Calculated properties

compound, space group, system, theory, result
tetragonal BaCaZn, P4/nmm, "(100)-oriented surface, 9.6 Å film", HSEsol, vacuum work function 2.7 eV
rhombohedral SrIn2As2O7, R32, -, r2SCAN, formation energy -1.8 eV atom⁻¹